Simulation summary

Hf<sub>4</sub>PS<sub>5</sub> (C2/m) / r2SCAN meta-GGA / distance to the convex hull: 32 meV atom⁻¹ / cohesive energy E<sub>c</sub>: 6.04 eV per atom / electronic density of states at the Fermi level N(E<sub>F</sub>): 0.32 per eV per atom / bare Sommerfeld coefficient: 7.5 mJ/(mol K²) / theoretical density: 7.35 g/cc / heat of formation with spin-orbit effects included: -1.676 eV per atom
Ru<sub>2</sub>ThGeSi (I4mm) / r2SCAN meta-GGA / distance to the convex hull: 0.0 meV atom⁻¹ / cohesive energy E<sub>c</sub>: 6.29 eV per atom / electronic density of states at the Fermi level N(E<sub>F</sub>): 0.45 per eV per atom / bare Sommerfeld coefficient: 5.25 mJ/(mol K²) / theoretical density: 10.02 g/cc / heat of formation with spin-orbit effects included: -0.876 eV per atom
Ti2V5Mo4 (C2/m) / r2SCAN meta-GGA / distance to the convex hull: 45 meV atom⁻¹ / cohesive energy E<sub>c</sub>: 5.08 eV per atom / electronic density of states at the Fermi level N(E<sub>F</sub>): 1.16 per eV per atom / bare Sommerfeld coefficient: 30.1 mJ/(mol K²) / theoretical density: 7.58 g/cc
CuSbSe (Pmn21) / r²SCAN, harmonic, at constant volume / r²SCAN-calculated harmonic lattice heat capacity C<sub>v</sub> at 298 K: 72.3 J/(mol K)
Ti4Rh5Zn (P4/mmm) / r2SCAN meta-GGA / distance to the convex hull: 38 meV atom⁻¹ / cohesive energy E<sub>c</sub>: 5.53 eV per atom / electronic density of states at the Fermi level N(E<sub>F</sub>): 0.83 per eV per atom / bare Sommerfeld coefficient: 19.6 mJ/(mol K²) / theoretical density: 8.86 g/cc
Y<sub>2</sub>CaPo<sub>4</sub> (C2/m) / r²SCAN+rVV10, harmonic / r2SCAN ratio of the top to the bottom of the first phonon gap (1 if gapless): 1.18 / zero-point energy E<sub>ZP</sub> from r2SCAN phonons: 18.4 meV atom⁻¹ / vibrational entropy S<sub>vib</sub> at 298 K (r2SCAN): 329.0 J/(mol K)
TiW<sub>2</sub>Ta<sub>2</sub> (I4mm) / PBEsol+DMFT / electronic specific heat coefficient C<sub>el</sub>/T: 17.110 mJ/(mol K²)
CaAl2Ge2 (P63/mmc) / r2SCAN meta-GGA / distance to the convex hull: 41 meV atom⁻¹ / cohesive energy E<sub>c</sub>: 3.85 eV per atom / electronic density of states at the Fermi level N(E<sub>F</sub>): 0.11 per eV per atom / bare Sommerfeld coefficient: 1.25 mJ/(mol K²) / theoretical density: 3.67 g/cc
ZnNi<sub>6</sub>Ta (P-6m2) / r2SCAN meta-GGA / distance to the convex hull: 73 meV atom⁻¹ / cohesive energy E<sub>c</sub>: 4.86 eV per atom / electronic density of states at the Fermi level N(E<sub>F</sub>): 0.41 per eV per atom / bare Sommerfeld coefficient: 7.84 mJ/(mol K²) / theoretical density: 10.79 g/cc / heat of formation with spin-orbit effects included: -0.199 eV per atom
Co<sub>2</sub>P<sub>5</sub>O<sub>15</sub> (P2/c) / r²SCAN+U / distance to the convex hull: 29 meV atom⁻¹ / electronic density of states at the Fermi level N(E<sub>F</sub>): 0.22 per eV per atom / bare Sommerfeld coefficient: 11.4 mJ/(mol K²) / theoretical density: 3.20 g/cc
CoSr<sub>2</sub>O<sub>2</sub>Cl<sub>2</sub> (I4/mmm) / r²SCAN+U / Cv (T = 50 K): 39.2 J/(mol K) / Cv (T = 100 K): 95.2 J/(mol K) / Cv (T = 200 K): 140.7 J/(mol K) / Cv (T = 298 K): 156.8 J/(mol K) / Cv (T = 600 K): 169.4 J/(mol K) / Cv (T = 1000 K): 172.9 J/(mol K)
ZnTi(SO4)3 (R3c) / r2SCAN meta-GGA / Cv (T = 50 K): 53 J/(mol K) / Cv (T = 100 K): 122 J/(mol K) / Cv (T = 200 K): 212 J/(mol K) / Cv (T = 298 K): 272 J/(mol K) / Cv (T = 600 K): 360 J/(mol K) / Cv (T = 1000 K): 398 J/(mol K)